Computed values

AgAuF$_7$ (space group Imma, #74)
functional: GGA-PBE
unit-cell volume: 664.9 Å³
number of formula units Z: 4

wurtzite AlN
functional: r²SCAN
unit-cell volume: 41.54 Å³
number of formula units Z: 2

ZrMnAu4 (space group C2/m)
functional: r²SCAN
unit-cell volume (12 atoms): 215.0 Å³

K$_2$CdSnS$_4$ (space group I$\bar{4}$, #82)
functional: HSE
unit-cell volume (16 atoms): 473.4 Å³
volume per atom: 29.59 Å³

LaTiO$_2$Te (space group P4/mmm, #123)
functional: r²SCAN
unit-cell volume (Z = 1): 93.49 Å³

K2PbZrTe4 (space group P2/m)
functional: AM05
unit-cell volume: 280.6 Å³
number of atoms in the cell: 8

Cd2InN (space group P63/mmc)
functional: LDA
unit-cell volume (8 atoms): 144.6 Å³

NbW (space group Pm$\bar{3}$m, #221)
functional: PW91
unit-cell volume (Z = 1): 33.88 Å³

Mn$_4$Co$_4$BeAl$_5$ (space group Cmmm, #65)
functional: r²SCAN
unit-cell volume: 336.8 Å³
number of atoms in the cell: 28

BePr3PTe4 (space group P-43m)
functional: GGA-PBEsol
unit-cell volume: 289.5 Å³
number of atoms in the cell: 9
volume per atom: 32.17 Å³

Fe$_3$Pd$_2$ (space group I4/mmm, #139)
functional: r²SCAN
unit-cell volume: 132.9 Å³
number of atoms in the cell: 10

HfZrO$_4$ (space group P$\bar{4}$m2, #115)
functional: SevenNet-0 (machine-learned potential)
unit-cell volume (6 atoms): 68.97 Å³

TaAs (space group I41md)
functional: GGA-PBE
unit-cell volume: 140.9 Å³
number of atoms in the cell: 8

HgZn$_3$SeTe$_3$ (space group Pmm2, #25)
functional: LDA
unit-cell volume: 218.5 Å³
number of formula units Z: 1

VO (space group P4/nmm, #129)
functional: r2SCAN-L
unit-cell volume: 35.81 Å³
number of atoms in the cell: 4

FePt$_{14}$Ga (space group Amm2, #38)
functional: r²SCAN
unit-cell volume: 486.1 Å³
number of atoms in the cell: 32
volume per atom: 15.19 Å³

CrGaF$_5$ (space group Immm, #71)
functional: MACE-MPA-0 (machine-learned potential)
unit-cell volume: 190.2 Å³
number of atoms in the cell: 14

WO3 (space group P4/nmm)
functional: LDA
unit-cell volume: 109.1 Å³
number of formula units Z: 2

KTlH$_2$F$_4$ (space group I422, #97)
functional: LDA
unit-cell volume: 211.0 Å³
number of atoms in the cell: 16

TlGaSSe (space group P3m1, #156)
functional: PET-OMAD-S+D3(BJ) (machine-learned potential)
unit-cell volume: 194.2 Å³
number of atoms in the cell: 8

LaNi$_2$Ga$_5$ (space group Immm, #71)
functional: r²SCAN
unit-cell volume (16 atoms): 268.8 Å³

ZrTi2Pd5 (space group I4/mmm)
functional: r²SCAN
unit-cell volume (Z = 4): 515.9 Å³

LaInHgTe$_3$ (space group Cmcm, #63)
functional: GGA-PBEsol
unit-cell volume: 771.7 Å³
number of atoms in the cell: 24

Hf$_2$ZrN$_4$ (space group I$\bar{4}$2d, #122)
functional: r²SCAN
unit-cell volume: 304.9 Å³
number of formula units Z: 4
volume per atom: 10.89 Å³